compound & symmetry & method & phonon contribution to the entropy (T = 50 K) [J/(mol K)] & phonon contribution to the entropy (T = 100 K) [J/(mol K)] & phonon contribution to the entropy (T = 200 K) [J/(mol K)] & phonon contribution to the entropy (T = 298 K) [J/(mol K)] & phonon contribution to the entropy (T = 600 K) [J/(mol K)] & phonon contribution to the entropy (T = 1000 K) [J/(mol K)] & experiment \\
\hline
GaV4S8 & F-43m & DFT (r2SCAN) & 17 & 74 & 207 & 312 & 523 & 684 & - \\
Hf2RuPdSb2 & I-42d & DFT (r2SCAN) & 19.8 & 71.4 & 156.0 & 211.2 & 313.8 & 389.4 & - \\
H2S & Pbcm & r2SCAN+rVV10 & 9.0 & 23.4 & 46.2 & 63.0 & 97.5 & 127.2 & - \\
SrGa2SnO6 & R-3 & DFT (r2SCAN) & 13 & 48 & 125 & 194 & 344 & 466 & - \\
YScV2O8 & I-4m2 & DFT (r2SCAN) & 12 & 53 & 149 & 229 & 403 & 546 & - \\
spinel ZnFeCrO4 & Imma & r2SCAN+U & 4.2 & 22.4 & 71.4 & 117.6 & 221.9 & 306.6 & - \\
Li6Gd(BO3)3 & P21/c & DFT (r2SCAN) & 13 & 59 & 177 & 287 & 540 & 760 & - \\
Sr3Ca5Te8 & R-3m & r2SCAN+rVV10 & 101 & 278 & 520 & 672 & 947 & 1150 & - \\
ZnGa2Se3S & P1 & DFT (r2SCAN) & 28.0 & 82.6 & 172.9 & 235.9 & 352.8 & 441.0 & - \\
Sr2ErRuO6 double perovskite & - & DFT (r2SCAN) & 18 & 65 & 158 & 233 & 387 & 510 & - \\
AgBiZrS4 & Imma & DFT (r2SCAN) & 38.5 & 94.5 & 185.5 & 247.8 & 365.4 & 453.6 & - \\
ordered Cd0.2Zn0.8O & I-4m2 & DFT (r2SCAN) & 5.4 & 15.0 & 33.0 & 47.8 & 78.8 & 103.4 & - \\
CaP2S6 & C2/c & DFT (r2SCAN) & 29.7 & 82.8 & 177.3 & 249.3 & 392.4 & 504.0 & - \\
Ag2Ga2GeO6 & C2/m & DFT (r2SCAN) & 22 & 65 & 151 & 226 & 389 & 524 & - \\
Mg(NO3)2 & Pa-3 & DFT (r2SCAN) & 12.6 & 45.9 & 108.9 & 158.4 & 269.1 & 369.0 & standard entropy = 164 J/(mol K) (298 K) \\
Ba6Fe8S15 & I4/m & DFT (r2SCAN) & 128 & 357 & 725 & 983 & 1467 & 1830 & - \\
K2BaCr2O8 & R-3m & DFT (r2SCAN) & 47 & 124 & 247 & 339 & 530 & 686 & - \\
olivine-type Mg2SiS4 & Pnma & DFT (r2SCAN) & 9.1 & 40.6 & 111.3 & 167.3 & 279.3 & 366.1 & - \\
Cu2HgSiTe2S2 & C2 & DFT (r2SCAN) & 52.0 & 122.4 & 227.2 & 298.4 & 432.0 & 532.8 & - \\
Al4SnS7 & Pc & DFT (r2SCAN) & 34 & 98 & 218 & 313 & 505 & 654 & - \\
BaLa2O4 & Cmcm & DFT (r2SCAN) & 22.4 & 66.5 & 145.6 & 205.1 & 319.2 & 406.7 & - \\
double perovskite Ca2ScSbO6 & - & DFT (r2SCAN) & 7 & 37 & 116 & 186 & 337 & 458 & - \\
CaNb2O3(PO4)2 & C2/c & DFT (r2SCAN) & 16 & 64 & 174 & 270 & 491 & 678 & - \\
SrLaNiO4 & Cmcm & r2SCAN+U & 9.8 & 42.0 & 111.3 & 165.9 & 277.9 & 364.7 & - \\
rhombohedral Ca3SiO5 & R3m & DFT (r2SCAN) & 7.2 & 36.0 & 107.1 & 167.4 & 299.7 & 407.7 & standard entropy = 168.6 J/(mol K) (hatrurite, 298 K) \\
Cr2VS4 & Cm & DFT (r2SCAN) & 7.0 & 37.1 & 109.2 & 166.6 & 280.7 & 368.2 & - \\
MgFeCrO4 & P4122 & r2SCAN+U & 2.1 & 14.7 & 58.1 & 102.2 & 204.4 & 288.4 & - \\
CuCd2InS4 & I-42m & DFT (r2SCAN) & 44.0 & 107.2 & 208.0 & 278.4 & 412.0 & 512.8 & - \\
Ca2MnGeO6 & P21/c & r2SCAN+U & 5 & 30 & 103 & 171 & 321 & 442 & - \\
Y2BeO4 & Pnma & DFT (r2SCAN) & 7.0 & 27.3 & 77.7 & 123.2 & 224.7 & 308.0 & - \\
Al4SnO7 & Pmn21 & DFT (r2SCAN) & 13 & 49 & 126 & 197 & 362 & 504 & - \\
SrMgZnF6 & P-31c & DFT (r2SCAN) & 18.9 & 63.9 & 154.8 & 225.9 & 370.8 & 482.4 & - \\